Computed values

PBEsol run on Y₄Sb₃Se [Pmm2] finished: conventional cell volume = 225.6 Å³, number of atoms in the cell = 8
r2SCAN+rVV10 run on RbTl₂InBr₄ [P2/m] finished: conventional cell volume = 294.1 Å³, number of atoms in the cell = 8, volume per atom = 36.76 Å³
r2SCAN run on In₂PAs [P4̄m2] finished: conventional cell volume = 108.3 Å³, number of formula units Z = 1, volume per atom = 27.07 Å³
Stillinger-Weber (force field) run on CdHg₂SSe₂ [Imm2] finished: conventional cell volume (12 atoms) = 323.7 Å³
r2SCAN+D3(BJ) run on VTi₃Si₂Ge₂ [Pm] finished: conventional cell volume (8 atoms) = 117.3 Å³, volume per atom = 14.66 Å³
PET-MAD-S 1.6 (machine-learned potential) run on Pd₃PtGe₂Si₂ [Pm] finished: conventional cell volume (8 atoms) = 124.6 Å³
r2SCAN+D3(BJ) run on ZrSHBr [Cm] finished: conventional cell volume (Z = 2) = 143.6 Å³
SevenNet-l3i5 (machine-learned potential) run on InGaNSb [R3m] finished: conventional cell volume (hexagonal axes) = 270.3 Å³, number of formula units Z = 3
SevenNet-0 (machine-learned potential) run on TiTaCN [R3m] finished: conventional cell volume (hexagonal axes, Z = 3) = 126.3 Å³
r2SCAN run on BeCdZn₂Se₄ [R3m] finished: conventional cell volume (hexagonal axes, 24 atoms) = 546.3 Å³, volume per atom = 22.76 Å³
r2SCAN run on GdCu₁₈In₉Ga₈O₃₆ [P3m1] finished: conventional cell volume (72 atoms) = 900.7 Å³
PBE run on NbMnCo [Amm2] finished: conventional cell volume = 312.0 Å³, number of formula units Z = 8, volume per atom = 13.00 Å³